Calculated properties

Within r²SCAN+U, YCu3Co4O12 (Im-3) (at 600 K) is found to have a lattice thermal conductivity κ$_{pure}$ of isotopically pure material of 9.4 W/mK, a volumetric specific heat at constant volume of 4.21 MJ/(m³ K), a heat-capacity-weighted anharmonic linewidth (% of frequency) of 3.9 and a cubic anharmonic force as a percentage of the harmonic force at classical thermal displacements of 18.